First-principles data

r2SCAN predicts that Ag2InGaO4 (P-3m1) has a hole mass (in the ab plane) of 1.6 m_e and a hole mass (along c) of 2.8 m_e. r²SCAN+rVV10 gives Fr2Tl3Cl5 (C2/m) a hole mass (at 3° from the normal to the bc plane) of 1.3 m_e, a hole mass (along b) of 5.1 m_e and a hole mass (at 3° from c) of 8.5 m_e. r²SCAN+rVV10 gives Cu2Al2Te3Se (C2) a hole mass (at 22° from the normal to the ab plane) of 0.29 m_e, a hole mass (along b) of 0.66 m_e and a hole mass (at 22° from a) of 1.7 m_e. r2SCAN predicts that Bi2MgMnS4Cl2 (C2/m) has a hole mass (along a) of 0.60 m_e, a hole mass (along b) of 0.68 m_e and a hole mass (along c) of 8.8 m_e. r²SCAN+U gives Fe2InO4 (Cm) a hole mass (along b) of 3.0 m_e and a hole mass (along c) of 5.4 m_e. r2SCAN gives Ba6Pd5O15 (C2) a hole mass (at 6° from [10−1]) of 46 m_e. r²SCAN+U gives RbIn2MoF8 (C2/m) a hole mass (along b) of 1.2 m_e, a hole mass (normal to the ab plane) of 2.5 m_e and a hole mass (along a) of 3.6 m_e. r2SCAN predicts that Ni2In-type CaH2 has a hole mass (in the ab plane) of 0.19 m_e and a hole mass (along c) of 2.9 m_e.